r²SCAN run on Ti8CN7(100) surface (Fm-3m, #225) (remark: on the Ti4CN3 side of (100), N next to Ti, H to C) finished: r2SCAN final-state (FS) energy of NH3 split into neighbouring adsorbates = -0.05 eV
r²SCAN run on Ag3RuF6 (P21/c, #14) finished: first-neighbor distance r(Ru–F) = 1.98 Å, first-neighbor distance r(Ag–F) = 2.41 Å